a learned potential gives Al$_{25.4}$Mg$_{7}$La$_{6.1}$Si$_{2.5}$O$_{59.1}$ glass a density of 3.542 g/cm³, a number density of 78.403 atoms/nm³ and a mean coordination of the cations of 4.766.

DFT (r2SCAN) gives LaAlN$_{2}$ (space group P2$_{1}$2$_{1}$2$_{1}$, No. 19) a density of 5.77 g/cm³ and a cohesive energy of 5.71 eV/atom.

DFT (r2SCAN) predicts that Bi$_{5}$Sn$_{2}$O$_{12}$ (space group C2/m, No. 12) has a density of 8.58 g/cm³.

r2SCAN+U+rVV10 predicts that triclinic Ti16GdNaGe14O48 (space group P1) has a density of 4.25 g/cm³ and an energy above competing phases of 129 meV/atom.

r2SCAN+rVV10 predicts that MnRhBi$_{3}$ (space group Cmmm, No. 65) has a density of 10.41 g/cm³, an energy above competing phases of 22 meV/atom, a cohesive energy of 3.55 eV/atom and a states at Fermi level of 0.38 per eV per atom.

r2SCAN+rVV10 gives Si$_{20}$Zr$_{8.7}$Ca$_{6.8}$Y$_{2.3}$O$_{51.7}$N$_{10.6}$ glass (remark: a learned potential made the glass) a density of 3.549 g/cm³, a Young's modulus of 99.864 GPa, a mean coordination of the cations of 5.009, a mean bond length of 2.007 Å and a formation energy of -2.909 eV/atom.

r2SCAN+rVV10 predicts that FeAlSb (space group P3m1, No. 156) has a density of 5.23 g/cm³, an energy above competing phases of 153 meV/atom, a cohesive energy of 3.86 eV/atom and a states at Fermi level of 0.29 per eV per atom.

DFT (r2SCAN) gives Ho$_{8}$Pd$_{20}$Ga$_{42}$H (space group P1, No. 1) (treated as non-magnetic) a density of 8.98 g/cm³ and a states at Fermi level of 0.251 per eV per atom.

DFT (r2SCAN) predicts that Sc$_{4}$ZrO (space group R$\bar{3}$m, No. 166) has a density of 4.01 g/cm³, an energy above competing phases of 37 meV/atom, a cohesive energy of 5.15 eV/atom and a states at Fermi level of 0.74 per eV per atom.

DFT (r2SCAN) gives Fe$_{4}$CoAl$_{2}$ (space group R$\bar{3}$m, No. 166) a density of 6.68 g/cm³, an energy above competing phases of 54 meV/atom, a cohesive energy of 4.58 eV/atom and a states at Fermi level of 0.53 per eV per atom.

DFT (r2SCAN) predicts that LaIr$_{2}$In$_{7}$ (space group I4/mmm, No. 139) has a density of 9.37 g/cm³, an energy above competing phases of 30 meV/atom, a cohesive energy of 3.92 eV/atom and a states at Fermi level of 0.52 per eV per atom.

hybrid DFT (HSE06) predicts that Dy2MgTiO6 (space group P21/c) has a density of 7.31 g/cm³ and an energy above competing phases of 10 meV/atom.

DFT (r2SCAN) predicts that orthorhombic BaSi2 (space group Pnma) has a density of 3.64 g/cm³, an energy above competing phases of -31 meV/atom and a cohesive energy of 4.25 eV/atom. Measurements on it find a density of 3.54 g/cm³ (orthorhombic BaSi2 type).

DFT (r2SCAN) predicts that Sc$_{6}$Ni$_{2}$Ru (space group I4/mcm, No. 140) has a density of 4.69 g/cm³, an energy above competing phases of 39 meV/atom, a cohesive energy of 4.77 eV/atom and a states at Fermi level of 0.89 per eV per atom.

DFT (r2SCAN) predicts that FrWCl$_{7}$ (space group P$\bar{1}$, No. 2) has a density of 3.99 g/cm³ and an energy above competing phases of 19 meV/atom.

DFT (r2SCAN) predicts that BeHg$_{2}$STe$_{2}$ (space group P6$_{3}$mc, No. 186) has a density of 6.943 g/cm³, a mean distance to the nearest neighbour of 2.477 Å, a lattice constant a of 4.250 Å, a lattice constant c of 21.33 Å and a mean distance from the Hg site to its 4 nearest neighbours of 2.724 Å.

r2SCAN+rVV10 gives amorphous As34Ge29Se37 (remark: a learned potential made the glass) a density of 4.680 g/cm³, a Young's modulus of 29.919 GPa, a mean coordination of 2.920, a mean bond length of 2.445 Å and a formation energy of -0.056 eV/atom.

r2SCAN+rVV10 gives Si$_{23.9}$Ca$_{10.4}$B$_{3}$O$_{62.7}$ glass (remark: a learned potential made the glass) a density of 2.534 g/cm³, a Young's modulus of 62.613 GPa, a mean coordination of the cations of 4.458, a mean bond length of 1.888 Å and a formation energy of -3.056 eV/atom.

DFT (r2SCAN) gives Sr$_{8}$MgZn$_{2}$ (space group C2/m, No. 12) (remark: elastically unstable) a density of 2.98 g/cm³.

DFT (r2SCAN) gives BeMg2CdTe4 (space group Cm) a density of 4.542 g/cm³, a mean distance to the nearest neighbour of 2.632 Å, a lattice constant a of 14.77 Å, a lattice constant b of 4.408 Å, a lattice constant c of 7.746 Å and a β of the conventional cell of 99.37 °.

DFT (r2SCAN) predicts that Sr$_{4}$Ca$_{4}$Ti$_{3}$Ge$_{5}$O$_{24}$ (space group I4$_{1}$/a, No. 88) has a density of 4.44 g/cm³ and an energy above competing phases of 20 meV/atom.

r2SCAN+rVV10 gives SnI2Br2 (space group C2/c) a density of 4.39 g/cm³, an energy above competing phases of 3 meV/atom and a cohesive energy of 2.44 eV/atom. In the lab, SnI2Br2 (phase not stated) shows a density of 3.631 g/cm³ (288 K).

r2SCAN+rVV10 predicts that Si$_{34.4}$B$_{4.3}$O$_{33.7}$N$_{27.6}$ glass (remark: a learned potential made the glass) has a density of 2.646 g/cm³, a Young's modulus of 147 GPa, a mean coordination of the cations of 3.91, a mean bond length of 1.665 Å and a formation energy of -1.96 eV/atom.

r2SCAN+rVV10 gives C$_{11}$H$_{16}$Cu$_{3}$N$_{6}$OS$_{3}$ (space group P$\bar{1}$, No. 2) a density of 2.02 g/cm³.

DFT (r2SCAN) gives LaCuGaGe$_{2}$ (space group I$\bar{4}$m2, No. 119) a density of 7.12 g/cm³.

DFT-PBEsol predicts that Fe3C4H6S3 (space group C2/m) has a density of 2.64 g/cm³, an energy above competing phases of 16 meV/atom and a states at Fermi level of 0.17 per eV per atom.

DFT (r2SCAN) predicts that LaAlY$_{2}$Ag$_{4}$ (space group P4/mmm, No. 123) (periodic 1/1 multilayer) has a density of 7.133 g/cm³, a mean distance to the nearest neighbour of 3.031 Å, a lattice constant a of 4.826 Å, a lattice constant c of 7.748 Å, a mean distance from La to its 8 nearest neighbours of 3.235 Å and a mean distance from Al to its 8 nearest neighbours of 2.963 Å.

DFT (r2SCAN) predicts that TlAgTe (space group Pnma) has a density of 8.55 g/cm³, an energy above competing phases of -12 meV/atom and a cohesive energy of 2.67 eV/atom.

DFT (r2SCAN) gives Ti$_{2}$CuGe$_{4}$ (space group Cmcm, No. 63) a density of 6.95 g/cm³, an energy above competing phases of 23 meV/atom, a cohesive energy of 4.48 eV/atom and a states at Fermi level of 0.33 per eV per atom.

DFT (r2SCAN) gives Fe$_{5}$Ni (space group P4/mmm, No. 123) (remark: elastically unstable) a density of 7.96 g/cm³.

r2SCAN+rVV10 predicts that ordered Mg$_{0.5}$Cd$_{0.5}$Te (space group P$\bar{4}$m2, No. 115) has a density of 4.79 g/cm³, an energy above competing phases of 3 meV/atom and a cohesive energy of 2.79 eV/atom.

r2SCAN+U gives LiCoRuO$_{4}$ (space group P4$_{1}$22, No. 91) a density of 5.23 g/cm³ and an energy above competing phases of 14 meV/atom.